Ba$_{4}$ZrV$_{3}$O$_{12}$ (#5) | r²SCAN+U shifted to the HSE06 gap | calculated E$_{onset}$ − E$_{g}$ 0.31 eV | direct absorption edge (α = 10 μm⁻¹) 2.91 eV | α at 589 nm (direct transitions only) 0.00 per μm | ideal solar cell efficiency for a 0.5 μm thick absorber with direct absorption only 9.1 %
C$_{20}$H$_{24}$N$_{2}$O$_{14}$Rb$_{2}$ (#2) | r²SCAN+rVV10 shifted to the HSE06 gap | calculated E$_{onset}$ − E$_{g}$ 0.28 eV | direct absorption edge (α = 10 μm⁻¹) 2.86 eV | α at 589 nm (direct transitions only) 0.00 per μm | ideal solar cell efficiency for a 0.5 μm thick absorber with direct absorption only 5.9 %
RbNa$_{3}$Au$_{2}$Sb$_{2}$ (#6) | r²SCAN+rVV10 shifted to the HSE06 gap | calculated E$_{onset}$ − E$_{g}$ 0.45 eV | direct absorption edge (α = 10 μm⁻¹) 1.50 eV | ideal solar cell efficiency for a 0.5 μm thick absorber with direct absorption only 17.4 %
Rb$_{2}$K$_{2}$HgBi$_{2}$ (#166) | r²SCAN+rVV10 shifted to the HSE06 gap | calculated E$_{onset}$ − E$_{g}$ 0.58 eV | direct absorption edge (α = 10 μm⁻¹) 2.05 eV | α at 589 nm (direct transitions only) 14 per μm | ideal solar cell efficiency for a 0.5 μm thick absorber with direct absorption only 18.9 %
ZrV2Se4 (Cm) | r²SCAN shifted to the HSE06 gap | calculated E$_{onset}$ − E$_{g}$ 0.22 eV | direct absorption edge (α = 10 μm⁻¹) 1.43 eV | α at 589 nm (direct transitions only) 25 per μm | ideal solar cell efficiency for a 0.5 μm thick absorber with direct absorption only 25.3 %
Ba$_{3}$P$_{14}$ (#14) | r²SCAN shifted to the HSE06 gap | calculated E$_{onset}$ − E$_{g}$ 0.12 eV | direct absorption edge (α = 10 μm⁻¹) 2.76 eV | α at 589 nm (direct transitions only) 0.00 per μm | ideal solar cell efficiency for a 0.5 μm thick absorber with direct absorption only 10.4 %
K$_{2}$MgZrSe$_{4}$ (#10) | r²SCAN+rVV10 shifted to the HSE06 gap | calculated E$_{onset}$ − E$_{g}$ 0.05 eV | direct absorption edge (α = 10 μm⁻¹) 2.78 eV | α at 589 nm (direct transitions only) 1.7 per μm | ideal solar cell efficiency for a 0.5 μm thick absorber with direct absorption only 26.1 %
SrYAuSe$_{2}$S (#63) | r²SCAN shifted to the HSE06 gap | calculated E$_{onset}$ − E$_{g}$ 0.19 eV | direct absorption edge (α = 10 μm⁻¹) 3.16 eV | α at 589 nm (direct transitions only) 0.28 per μm | ideal solar cell efficiency for a 0.5 μm thick absorber with direct absorption only 16.3 %
BiIn2IrO8 (Cmmm) | r²SCAN shifted to the HSE06 gap | calculated E$_{onset}$ − E$_{g}$ 0.39 eV | direct absorption edge (α = 10 μm⁻¹) 2.34 eV | α at 589 nm (direct transitions only) 0.097 per μm | ideal solar cell efficiency for a 0.5 μm thick absorber with direct absorption only 14.1 %
HoPaSe$_{4}$ (#12) | r²SCAN+rVV10 shifted to the HSE06 gap (remark: 4f levels left out) | calculated E$_{onset}$ − E$_{g}$ 0.34 eV | direct absorption edge (α = 10 μm⁻¹) 2.77 eV | α at 589 nm (direct transitions only) 0.015 per μm | ideal solar cell efficiency for a 0.5 μm thick absorber with direct absorption only 14.9 %
K$_{2}$BiInBr$_{6}$ (#146) | r²SCAN shifted to the HSE06 gap + spin-orbit coupling | calculated E$_{onset}$ − E$_{g}$ 0.07 eV | direct absorption edge (α = 10 μm⁻¹) 1.93 eV | α at 589 nm (direct transitions only) 17 per μm | ideal solar cell efficiency for a 0.5 μm thick absorber with direct absorption only 30.2 %
KLiHg2F8 (P-1) | r²SCAN shifted to the HSE06 gap | calculated E$_{onset}$ − E$_{g}$ 0.01 eV | direct absorption edge (α = 10 μm⁻¹) 2.31 eV | α at 589 nm (direct transitions only) 0.00 per μm | ideal solar cell efficiency for a 0.5 μm thick absorber with direct absorption only 6.3 %